Formula  Space group  Theory  Remark  Cell volume (Z = 1) [Å³]
OsRuFe2P4  No. 6  SevenNet-0 (machine-learned potential)  doubtful: it relaxed to a cell whose proportions differ from the given one's by over 8%  100.1